Formula  Space group  System  Method  Static dielectric constant used in AMSET  Effective POP energy [meV]
Ag3AuTe2  I4132  -  phonons at Γ and the response to a field (r2SCAN+rVV10)  25.6  10
AgMg2GaS4  Pmn21  temperature: 600, bands: hse06, carriers: holes, doping: 19  phonons at Γ and the response to a field (r2SCAN)  7.3  45
LiZrPtIn  No. 216  temperature: 600, bands: hse06, carriers: holes, doping: 19  phonons at Γ and the response to a field (r2SCAN)  24.9  24
ordered CuAlSe<sub>1.5</sub>S<sub>0.5</sub>  No. 5  -  phonons at Γ and the response to a field (r2SCAN)  8.7  43
ordered Mg<sub>0.25</sub>Hg<sub>0.5</sub>Zn<sub>0.25</sub>Te  No. 121  temperature: 600, bands: hse06, carriers: holes, doping: 19  phonons at Γ and the response to a field (r2SCAN+rVV10)  14.6  12
NaLiAg6Ni2Pd2O12  R3  temperature: 600, bands: hse06, carriers: electrons, doping: 19  phonons at Γ and the response to a field (r2SCAN+U)  14.0  43
ordered Mg<sub>0.5</sub>Zn<sub>0.5</sub>Se  No. 31  -  phonons at Γ and the response to a field (r2SCAN)  8.0  35
ordered W<sub>0.5</sub>Mo<sub>0.5</sub>Te<sub>2</sub>  No. 8  temperature: 600, bands: hse06, carriers: holes, doping: 19  phonons at Γ and the response to a field (r2SCAN)  14.6  29